Simulation summary

Calculations on KEuPO₄ [Pnma, No. 62] with r²SCAN yield a mean Bader charge (K) of 0.85 e, a mean Bader charge (Eu) of 1.65 e, a mean Bader charge (P) of 3.84 e and a mean Bader charge (O) of -1.59 e.
Calculations on CaIrSi₃ [I4mm, No. 107] with r²SCAN yield a mean Bader charge (Ca) of 1.40 e, a mean Bader charge (Ir) of -2.46 e and a mean Bader charge (Si) of 0.35 e.
With r²SCAN, we obtain for ScZrRhPd [F-43m, No. 216] a mean Bader charge (Sc) of 1.59 e, a mean Bader charge (Zr) of 1.59 e, a mean Bader charge (Rh) of -1.73 e and a mean Bader charge (Pd) of -1.44 e.
Calculations on EuCu₄P₃ [P4/mmm, No. 123] with r²SCAN yield a mean Bader charge (Eu) of 1.37 e, a mean Bader charge (Cu) of 0.26 e and a mean Bader charge (P) of -0.80 e.
Calculations on EuTc₂O₈ [P-3m1, No. 164] with r²SCAN+rVV10 yield a mean Bader charge (Eu) of 1.95 e, a mean Bader charge (Tc) of 2.59 e and a mean Bader charge (O) of -0.89 e.
With r²SCAN, we obtain for Pd3Zn4 [R-3m] a mean Bader charge (Pd) of -0.57 e and a mean Bader charge (Zn) of 0.43 e.
With r²SCAN, we obtain for CaRhO₃ [P6₃22, No. 182] a mean Bader charge (Ca) of 1.63 e, a mean Bader charge (Rh) of 1.53 e and a mean Bader charge (O) of -1.05 e.
With r²SCAN+rVV10, we obtain for La₂Y₂CSb₂ [I4/mmm, No. 139] a mean Bader charge (La) of 1.40 e, a mean Bader charge (Y) of 1.63 e, a mean Bader charge (C) of -2.18 e and a mean Bader charge (Sb) of -1.94 e.
Calculations on MnNiSb₂ [P-3m1, No. 164] with r²SCAN yield a mean Bader charge (Mn) of 0.67 e, a mean Bader charge (Ni) of -0.25 e and a mean Bader charge (Sb) of -0.21 e.
With r²SCAN+rVV10, we obtain for RbKNaCl₃ [P2₁/m, No. 11] a mean Bader charge (Rb) of 0.86 e, a mean Bader charge (K) of 0.85 e, a mean Bader charge (Na) of 0.88 e and a mean Bader charge (Cl) of -0.86 e.
With r²SCAN+rVV10, we obtain for In₂(N₂H₆)F₈·2H₂O [P-1, No. 2] a mean Bader charge (N) of -0.82 e, a mean Bader charge (H) of 0.60 e, a mean Bader charge (In) of 2.19 e, a mean Bader charge (O) of -1.28 e and a mean Bader charge (F) of -0.78 e.
With r²SCAN, we obtain for Ti₂NbAl₅ [I4/mmm, No. 139] a mean Bader charge (Ti) of 0.74 e, a mean Bader charge (Nb) of -0.43 e and a mean Bader charge (Al) of -0.21 e.
Calculations on RaCl₂·2H₂O [P2₁/c, No. 14] with r²SCAN yield a mean Bader charge (Ra) of 1.70 e, a mean Bader charge (O) of -1.26 e, a mean Bader charge (H) of 0.61 e and a mean Bader charge (Cl) of -0.80 e.
With r²SCAN+rVV10, we obtain for K₂USnSe₄ [P2/m, No. 10] a mean Bader charge (K) of 0.80 e, a mean Bader charge (U) of 1.96 e, a mean Bader charge (Sn) of 0.97 e and a mean Bader charge (Se) of -1.13 e.
With r²SCAN, we obtain for Ba₃InB₉O₁₈ [P6₃/m, No. 176] a mean Bader charge (Ba) of 1.70 e, a mean Bader charge (In) of 2.08 e, a mean Bader charge (B) of 2.41 e and a mean Bader charge (O) of -1.61 e.
With r²SCAN, we obtain for Ho₈CoIn₃ [P6₃mc, No. 186] a mean Bader charge (Ho) of 1.14 e, a mean Bader charge (Co) of -2.64 e and a mean Bader charge (In) of -2.17 e.